Formula	Space group	Functional	Plasma frequency [eV]	Rms Fermi velocity [×10⁵ m/s]	Resistivity times mean free path [×10⁻¹⁶ Ω m²]
cubic Ca4Ni	Pm-3m	DFT (r2SCAN)	3.34	4.74	22.3